Computed values

| formula | space group | case | method | remark | result |
|---|---|---|---|---|---|
| intermetallic Pt8Ag | I4/mmm | - | PET-OMAD-S (machine-learned potential) | without LO-TO splitting | highest-frequency Γ mode without LO–TO splitting 186 cm⁻¹ |
| intermetallic Ca2Pd2Ag(100) surface | Immm | thickness t = 6.7 Å | GGA-PBEsol | - | γ_surf 1.1 J m-2 |
| sodium tantalum nitride (NaTaN2) | R-3m | - | HSE | - | calculated energy gap 2.2 eV |
| Sr2Pd3Bi4 | Fmmm | - | r²SCAN+rVV10 | - | L* value 75; CIE a* 2; b* -1; chroma C* 2 |
| HfSiO4 | I41/amd | N on O's site next to Si on Hf's site | r²SCAN | - | metastable (3+/2+) CTL above the VBM 1.05 eV; metastable (2+/+) CTL above the VBM 1.07 eV |
| Pb2RaO2Te | P21/m | - | r²SCAN+rVV10 | - | calculated energy gap 1.8 eV |
| NiCu2SiO6 | R3 | - | r²SCAN+U | - | site magnetic moment (max.) 1.39 μ_B; μ_0M 0.26 T; energy gain of the FM state over the most stable alternative spin configuration -83 meV per magnetic atom |
| HoAsO | Imm2 | - | HSE | 4f levels left out | calculated energy gap 0.0 eV |